formula, space group, method, remark, result
Dy₃Zn₃Si₂Ge, P6̄2m, GGA-PBEsol, -, cell volume V (Z = 1) 169.3 Å³
Cd₄SiS₆, Cc, GGA-PBEsol, -, cell volume V (44 atoms) 992.6 Å³
CsGaO₂, I4̄2d, GGA-PBEsol, -, cell volume (Z = 4) 278.9 Å³
CaCuS2, P4/mmm, r²SCAN, -, unit-cell volume (4 atoms) 79.48 Å³
Hf₃Ti₂Se₈Te₂, Cm, r2SCAN+D3(BJ), -, volume of the unit cell (30 atoms) 759.2 Å³; volume per atom 25.31 Å³
HfTi₂O, Cmmm, r²SCAN, -, volume of the unit cell 115.9 Å³; number of formula units Z 2; volume per atom 14.48 Å³
Cu3AsTe2Se2, C2, SevenNet-l3i5 (machine-learned potential), -, unit cell volume 392.1 Å³; number of atoms in the cell 16; volume per atom 24.51 Å³
Ti₂CN, P6̄m2, GGA-PBE, -, volume of the conventional unit cell 46.57 Å³; number of formula units Z 1
Tl₂MnFCl₃, Immm, r²SCAN, not the ground state, volume of the conventional unit cell (Z = 2) 350.2 Å³
SrLa₂Ag₆, P6/mmm, GGA-PBEsol, -, unit-cell volume (9 atoms) 217.7 Å³
NiO, R-3m, PBEsol+U, -, "unit-cell volume (hexagonal axes, 6 atoms) 54.47 Å³"
LiLaBi₂, P4/nmm, GGA-PBEsol, -, volume of the conventional unit cell 218.6 Å³; number of atoms in the cell 8